First-principles data

EuSb11As12Te35I [Cm, no. 8] was studied in r²SCAN+rVV10, where its G equals 15 GPa and its Young's modulus E equals 38 GPa.
An In substitutional on Pb in Rb2PbTe2 [Ibam, no. 72] (on 1 of 6 sublattice sites) was studied in r2SCAN, where its total spin moment per cell equals 1 μ_B and its maximum spin magnetic moment on a single atom equals 0.213 μ_B.
La3NiAlS7 [P63, no. 173] (300 K) was studied in r2SCAN, where its median mean free path of heat carriers equals 48 nm, its median group velocity vg of the heat carriers equals 2.5 km/s and its median relaxation time of heat-carrying phonons equals 15 ps.
Within AMSET (on HSE06's bands), CaGa2Si2As2 [R-3m, no. 166] (wavelength: 850, thickness: 1000, diameter: 20, bias: 1, gap: HSE06, bands: hse06) is found to have an electron mobility (μe) in the PD of 344.4 cm2/V·s and a photodiode hole mobility μh of 677.9 cm2/V·s.
Within r2SCAN, YRhBN [P4/nmm, no. 129] (remark: metallic, and in good metals electrons carry most of the heat) is found to have a bulk-to-shear modulus ratio of 2.22, a longitudinal sound velocity of 6.74 km/s, a vt of 3.57 km/s, a vm of 3.99 km/s, a Debye temperature of 510 K and a minimum phonon thermal conductivity of 1.4 W m⁻¹ K⁻¹.
Within PBEsol+D3(BJ), Cu2ZnGeS4 [Ama2, no. 40] is found to have a near-Fermi-level density of states (DOS, window half-width ≈ 0.4 eV) of 0.319 states/eV per atom.
Within r2SCAN, Y3HfRh4 [P4/mmm, no. 123] is found to have an elastic constant C11 of 180 GPa, an elastic constant C12 of 102 GPa, an elastic constant C13 of 112 GPa, an elastic constant C33 of 168 GPa, an elastic constant C44 of 42.0 GPa and an elastic constant C66 of 40.6 GPa.
Within r²SCAN+rVV10, MgZnSn2As4 (101) [I-4, no. 82] (top layer a half layer of As, then Zn, As and Sn, from the bulk band edges) is found to have an E_vac − E_VBM of 4.91 eV.
La2AlSi [Pmc21, no. 26] was studied in r2SCAN, where its e-ph coupling constant equals 0.496 and its mean free path le of conduction electrons at room temperature equals 2.300 nm.
Within r²SCAN+rVV10, Mg2Ga2SeS4 [P-3m1, no. 164] is found to have a CBM effective mass of 0.23 m₀.
Ba4PdTaO8 [Cmmm, no. 65] was studied in r2SCAN, where its energy offset ΔE to the next same-spin valence band equals 0.55 eV.
Sr6IrBi2 [P-62m, no. 189] was studied in r²SCAN+rVV10, where its elastic constant C11 equals 59.8 GPa, its elastic constant C12 equals 20.8 GPa, its elastic constant C13 equals 21.7 GPa, its elastic constant C33 equals 51.3 GPa and its elastic constant C44 equals 20.6 GPa.